First-principles data

Y3Au4Al4 (Immm)
functional: r²SCAN
E$_{hull}$: 1 meV/atom
cohesive energy per atom: 4.51 eV atom⁻¹
D(E$_{F}$): 0.50 per eV per atom
bare linear specific-heat coefficient γ$_{b}$: 13.0 mJ/(mol K²)
calculated density: 8.77 g/cc
formation energy with SOC: -0.878 eV atom⁻¹

Y$_{2}$Ga$_{2}$Al (Immm)
functional: r²SCAN
E$_{hull}$: 53 meV/atom
cohesive energy per atom: 4.16 eV atom⁻¹
D(E$_{F}$): 0.61 per eV per atom
bare linear specific-heat coefficient γ$_{b}$: 7.20 mJ/(mol K²)
calculated density: 5.24 g/cc

hexagonal MoP
functional: PET-OMAD-S (machine-learned potential)
mean linear thermal expansivity at room temperature: 6.396 ppm/°C
mean Gruneisen parameter ⟨γ⟩ (300 K): 1.622
molar heat capacity at constant pressure and 300 K: 42.70 J/(mol K)
absolute entropy at 298.15 K: 42.06 J/(mol K)

ordered Ga$_{0.5}$Al$_{0.5}$P (P3m1)
functional: PET-OMAD-S (machine-learned potential)
wavenumber of the lowest-lying optical phonon at the Brillouin zone centre (negative if imaginary): 82.15 cm⁻¹
mean linear thermal expansivity at room temperature: 4.182 ppm/°C
linear thermal expansion coefficient perpendicular to the c axis at room temperature: 5.402 ppm/°C
linear expansion coefficient α$_{∥c}$ at room temperature: 1.742 ppm/°C
mean Gruneisen parameter ⟨γ⟩ (300 K): 0.573
molar heat capacity at constant pressure and 300 K: 42.80 J/(mol K)

Cu$_{3}$Sb with 5 of 18 Cu atoms replaced by Ag and 3 of 6 Sb atoms by Ga
functional: r²SCAN
excess volume relative to the pure elements: -8.18 %
formation enthalpy ΔH$_{f}$: 0.0480 eV/atom
ΔE vs. competing phases: 0.10 eV/atom

NiRuBe$_{2}$ (Fm-3m)
functional: r²SCAN, harmonic, at constant volume
C$_{v}$ (r2SCAN, harmonic, T = 298 K): 79.6 J/(mol K)

amorphous Nb38Ti28W18Zr16 oxide
functional: r²SCAN+rVV10
remark: a learned potential made the glass
phonon contribution to the entropy at room temperature: 2.33 k_B per atom
E$_{ZPE}$: 72.9 meV/atom

NiAs-type BeTe
functional: r²SCAN
E$_{hull}$: 568 meV/atom
cohesive energy per atom: 2.93 eV atom⁻¹
D(E$_{F}$): 0.11 per eV per atom
bare linear specific-heat coefficient γ$_{b}$: 0.54 mJ/(mol K²)
calculated density: 5.84 g/cc
formation energy with SOC: 0.110 eV atom⁻¹
experiment: BeTe (F-43m): cohesive energy 661 kJ/mol (heats of formation); BeTe (zincblende, F-43m): density 5.09 g/cm³ (calculated (X-ray) density)